First-principles data

When rhombohedral Am2 N1 O1 (R3̄m) is calculated with r2SCAN meta-GGA, the states at Fermi level with spin-orbit coupling is 1.12 per eV per atom.

When tetragonal As1 La2 Pd4 Sb3 (P4̄m2) is calculated with r2SCAN meta-GGA, the states at Fermi level with spin-orbit coupling is 0.35 per eV per atom.

When tetragonal Mg1 Ru2 Sb2 (I4/mmm) is calculated with r2SCAN meta-GGA, the states at Fermi level with spin-orbit coupling is 0.37 per eV per atom.

We ran r2SCAN meta-GGA on Sc2PtS (Cmcm) and found that its states at Fermi level with spin-orbit coupling is 0.48 per eV per atom and its cohesive energy with spin-orbit coupling is 5.71 eV/atom.

We ran r2SCAN meta-GGA on Hf4GeP7 (Pm) and found that its states at Fermi level with spin-orbit coupling is 0.15 per eV per atom.

We ran r2SCAN meta-GGA on hexagonal Ir3 Mg2 Zn1 (P6₃/mmc) and found that its states at Fermi level with spin-orbit coupling is 0.72 per eV per atom and its cohesive energy with spin-orbit coupling is 4.30 eV/atom.

When monoclinic Fe3 Ir4 W2 (C2/m) is calculated with r2SCAN meta-GGA, the states at Fermi level with spin-orbit coupling is 0.65 per eV per atom and the cohesive energy with spin-orbit coupling is 6.22 eV/atom.

We ran r2SCAN meta-GGA on rhombohedral Bi1 C1 Sc2 (R3̄m) and found that its states at Fermi level with spin-orbit coupling is 0.29 per eV per atom.